Calculated properties

dititanium nitride (P$\bar{3}$m1, no. 164) by r2SCAN -> Curie point T$_c$ 38 K, mean-field estimate of the ordering temperature 40 K, Weiss temperature θ$_W$ 40 K, magnon bandwidth 121 meV
Ba$_2$CdB$_6$O$_{12}$(01$\bar{1}$5) surface (R$\bar{3}$, no. 148), O-terminated, with O and O beneath, from the bulk band edges by HSE06 -> surface electron affinity (EA) 1.19 eV